r2SCAN+rVV10 gives trigonal gold niobium telluride AuNb₂Te₄ (P3m1, No. 156) a resistivity times mean free path along worst axis of 54.9 ×10⁻¹⁶ Ω m².
r2SCAN+rVV10 gives La2Fe3 (P-3m1) a resistivity times mean free path along worst axis of 61.2 ×10⁻¹⁶ Ω m².
DFT-r2SCAN gives rhombohedral Y₈GeSe₄S₃ (R3̄m, No. 166) a resistivity times mean free path along worst axis of 31.7 ×10⁻¹⁶ Ω m².
DFT-r2SCAN gives rhombohedral ScB₉N (R3̄m, No. 166) a resistivity times mean free path along worst axis of 55.7 ×10⁻¹⁶ Ω m².
DFT-r2SCAN gives Sc4Mg3Pt (P4/mmm) a resistivity times mean free path along worst axis of 19.5 ×10⁻¹⁶ Ω m².
r2SCAN+rVV10 gives tetragonal lanthanum telluride La₂Te (I4/mmm, No. 139) a resistivity times mean free path along worst axis of 35.6 ×10⁻¹⁶ Ω m².
DFT-r2SCAN gives tetragonal intermetallic Ca₅AuGa₄ (P4/mmm, No. 123) a resistivity times mean free path along worst axis of 17.7 ×10⁻¹⁶ Ω m².
DFT-r2SCAN gives SrZrPt (P4/nmm) a resistivity times mean free path along worst axis of 124 ×10⁻¹⁶ Ω m².
DFT-r2SCAN gives tetragonal lanthanum rhodium phosphide LaRh₂P₂ (P4/nmm, No. 129) a resistivity times mean free path along worst axis of 37.0 ×10⁻¹⁶ Ω m².
DFT-r2SCAN predicts that hexagonal scandium chromium carbide Sc₁₂Cr₅C₁₅ (P6̄2m, No. 189) has a resistivity times mean free path along worst axis of 83.5 ×10⁻¹⁶ Ω m² and a spin polarisation of current of -4 %.
DFT-r2SCAN predicts that Y4TeSe2S (P2/m) has a resistivity times mean free path along worst axis of 58.5 ×10⁻¹⁶ Ω m².
DFT-r2SCAN gives orthorhombic intermetallic Sr₂LaPd (Cmcm, No. 63) a resistivity times mean free path along worst axis of 40.3 ×10⁻¹⁶ Ω m² and a spin polarisation of current of -10 %.